First-principles data

HSE06 with independent particles, at 589 nm predicts that SrO₂ [P6̄m2, #187] (wavelength: 589) has a refractive index n at 589 nm from the HSE06 band structure (below the direct band gap) of 1.68 and a refractive-index anisotropy Δn at 589 nm from the HSE06 electronic structure (when below the direct energy gap) of 0.176.